Simulation summary

With r2SCAN, we obtain for tetragonal Zr-Rh-Cu compound Zr₃Rh₂Cu (space group P4/mmm, tetragonal) an ε1 at 633 nm of -9.1 and an absorptive part ε2 of the complex permittivity for 633 nm light of 14. With r2SCAN, we obtain for tetragonal yttrium magnesium sulfide Y₂MgS₃ (space group I4/mmm, tetragonal) an ε1 at 633 nm of 2.9 and an absorptive part ε2 of the complex permittivity for 633 nm light of 3.0. Calculations on rhombohedral Hf₂CTe (space group R3m, rhombohedral) with r2SCAN yield an ε1 at 633 nm of 4.3 and an absorptive part ε2 of the complex permittivity for 633 nm light of 15. With r2SCAN, we obtain for rhombohedral Sc-Ta-Al compound Sc₃TaAl₈ (space group R3m, rhombohedral) an ε1 at 633 nm of 0.73 and an absorptive part ε2 of the complex permittivity for 633 nm light of 33. Calculations on tetragonal lanthanum copper gallium silicide La₂Cu₄GaSi₃ (space group P4̄m2, tetragonal) with r2SCAN yield an ε1 at 633 nm of 1.5 and an absorptive part ε2 of the complex permittivity for 633 nm light of 17. Calculations on tetragonal Li-Sr-Mg-Au compound LiSrMgAu₂ (space group I4̄m2, tetragonal) with r2SCAN yield an ε1 at 633 nm of -12 and an absorptive part ε2 of the complex permittivity for 633 nm light of 14. Calculations on hexagonal Sr-Pd-Bi compound SrPdBi (space group P6₃/mmc, hexagonal) with r²SCAN+rVV10 yield an ε1 at 633 nm of 3.9 and an absorptive part ε2 of the complex permittivity for 633 nm light of 12. Calculations on orthorhombic Li-Au compound LiAu₂ (space group Cmcm, orthorhombic) with r2SCAN yield an ε1 at 633 nm of -12 and an absorptive part ε2 of the complex permittivity for 633 nm light of 13. With r2SCAN, we obtain for monoclinic La-Ru-In compound La₃RuIn (space group P2₁/m, monoclinic) an ε1 at 633 nm of 0.34 and an absorptive part ε2 of the complex permittivity for 633 nm light of 23. Calculations on Ca3Mg4Si4 (space group Immm) with r2SCAN yield an ε1 at 633 nm of 26 and an absorptive part ε2 of the complex permittivity for 633 nm light of 17. With r2SCAN, we obtain for tetragonal Sc-Ru-In compound Sc₅Ru₄In (space group P4/mmm, tetragonal) an ε1 at 633 nm of 5.3 and an absorptive part ε2 of the complex permittivity for 633 nm light of 13. Calculations on Fe3Pd2Pt (space group Cmmm) with r2SCAN yield an ε1 at 633 nm of -7.4 and an absorptive part ε2 of the complex permittivity for 633 nm light of 26. Calculations on monoclinic Mg-Zn-Al compound Mg₂ZnAl₃ (space group Cm, monoclinic) with r2SCAN yield an ε1 at 633 nm of -6.2 and an absorptive part ε2 of the complex permittivity for 633 nm light of 57. Calculations on LaSiBi (space group Cmcm) with r²SCAN+rVV10 yield an ε1 at 633 nm of 2.0 and an absorptive part ε2 of the complex permittivity for 633 nm light of 16. With r²SCAN+rVV10, we obtain for tetragonal La₅AsS₄ (space group I4/mmm, tetragonal) an ε1 at 633 nm of -0.10 and an absorptive part ε2 of the complex permittivity for 633 nm light of 2.5. With r2SCAN, we obtain for LaNiRhIn2 (space group P4/nmm) an ε1 at 633 nm of -3.8 and an absorptive part ε2 of the complex permittivity for 633 nm light of 19.